Within GGA-PBEsol, Sr_Y in YNi2Zn3 [P6/mmm, #191] (1/6 substitution) is found to have a substitution energy of 1.25 eV.

Within r²SCAN, Be_Sn in SnS2 (tin(IV) sulfide) [I41/amd, #141] (1/8 substitution) (remark: doubtful: it includes the strain energy of another functional's geometry) is found to have a substitution energy of 1.97 eV.

Within GGA-PBEsol, Sn_Al in NiAl2O4 (nickel aluminum oxide) [Fd-3m, #227] (1/16 substitution) is found to have a substitution energy of 4.35 eV.

Within LDA, Cl substituting for S (site 2 of 4) in Hg3Zn4S7 [I-4m2] (1 in 14) (remark: doubtful: it includes the strain energy of another functional's geometry) is found to have a substitution energy of 0.66 eV.

Sn substituting for Si in orthorhombic BeSiN2 [Pna21] (1 in 8) was studied in PET-OMat-S (machine-learned potential), where its substitution energy equals 4.42 eV.

Al_Pb in Ra2PbTeO6 [Fm-3m, #225] (1/4 substitution) was studied in PET-MAD-S 1.6+D3(BJ) (machine-learned potential), where its substitution energy equals -1.16 eV.

Fe_Pt in Ru5Pt4 [I4/mmm, #139] (1/12 substitution) was studied in r2SCAN+rVV10 (remark: doubtful: it includes the strain energy of another functional's geometry), where its substitution energy equals 0.17 eV.

Within HSE, La_Hf in Hf2Cr3Si [P63/mmc, #194] (1/12 substitution) (remark: doubtful: it includes the strain energy of another functional's geometry) is found to have a substitution energy of 2.92 eV.

Within GGA-PBEsol, Ga_Mo (6-fold site) in Mo3B2 [P4/mbm, #127] (1/18 substitution) is found to have a substitution energy of 2.15 eV.

Bi_V in Hf2TiV2S10 [P-3m1, #164] (1/6 substitution) was studied in GAM (remark: doubtful: it includes the strain energy of another functional's geometry), where its substitution energy equals 1.14 eV.

Vanadium at the Zr position in MgZrNb2O8 [P2, #3] (1/4 substitution) was studied in r2SCAN+rVV10 (remark: doubtful: it includes the strain energy of another functional's geometry), where its substitution energy equals 3.69 eV.

Au_Mg (site 2 of 2) in MgHgS2 [Cm, #8] (1/8 substitution) was studied in LDA (remark: doubtful: it includes the strain energy of another functional's geometry), where its substitution energy equals 4.27 eV.